formula & space group & system & theory & result \\
\hline
AlBP2(11-20) surface & P3m1, no. 156 & 13.9 Å thick layer & HSE06@PBE & theoretical band gap E_g 1.2 eV \\
TiSnO3 & R-3, no. 148 & - & HSE06 hybrid DFT & atomic volume 17 Å3/atom \\
TiFeCoSn & R-3m, no. 166 & double counting: fixed, kelvin: 600 & PBEsol+DMFT at 600 K with a fixed double counting, paramagnetic & energy gap from paramagnetic DMFT 0.0 eV; m*/m_band (DMFT) 2.2; γ per formula unit (DMFT) 36.6 mJ/(mol K²); largest dynamically screened local magnetic moment along a single axis in the paramagnetic phase (DMFT) 0.6 μB; highest DMFT-calculated instantaneous local moment along the quantization axis 1.80 μB \\
ZnHfO3 & R-3c, no. 167 & - & MACE-MPA-0 (machine-learned potential) & atomic volume 12 Å3/atom \\
TlPaS3 & Pnma, no. 62 & - & r2SCAN+rVV10 & magnetization M 0.0 Bohr magnetons per atom \\
Rb2LiAgPo2 & P-4m2, no. 115 & - & HSE06 hybrid DFT & theoretical band gap E_g 1.3 eV \\
KSrSb & Pnma & - & r2SCAN meta-GGA & enthalpy of formation -1.0 eV/atom \\
Zn3H4Te3 & R-3c, no. 167 & - & r2SCAN meta-GGA & atomic volume 22 Å3/atom \\